DFT results

PtSiP (space group No. 4)
functional: r2SCAN
cohesive energy with spin-orbit coupling: 4.99 eV/atom

Ta₄Li₂O₁₁ (space group No. 167)
functional: r2SCAN
cohesive energy with spin-orbit coupling: 6.77 eV/atom

K2HfH6 (space group P-62m)
functional: r2SCAN
cohesive energy with spin-orbit coupling: 2.85 eV/atom

calcium metatantalate (CaTa₂O₆) (space group No. 62)
functional: r2SCAN
cohesive energy with spin-orbit coupling: 7.08 eV/atom

Pt₂La₇S₂ (space group No. 44)
functional: r2SCAN
cohesive energy with spin-orbit coupling: 5.17 eV/atom

marcasite-type osmium diphosphide (space group No. 58)
functional: r2SCAN
cohesive energy with spin-orbit coupling: 5.45 eV/atom

Ta₂LaO₅N (space group No. 7)
functional: r2SCAN
cohesive energy with spin-orbit coupling: 7.25 eV/atom

Ca2Ni3Pt (space group R-3m)
functional: r2SCAN
cohesive energy with spin-orbit coupling: 4.24 eV/atom

RbTaH2Cl8 (space group P-1)
functional: r²SCAN+rVV10
cohesive energy with spin-orbit coupling: 3.41 eV/atom

Os₂K₄OCl₁₀ (space group No. 139)
functional: r²SCAN+rVV10
cohesive energy with spin-orbit coupling: 3.67 eV/atom

Pt₄NiCa₂Si₃ (space group No. 115)
functional: r2SCAN
cohesive energy with spin-orbit coupling: 5.22 eV/atom